Simulation summary

CsFe₂Se₃ (Cmcm), (110) surface plane, outermost layer Se, subsurface Cs, from the bulk band edges | HSE06 hybrid DFT | surface electron affinity: 2.99 eV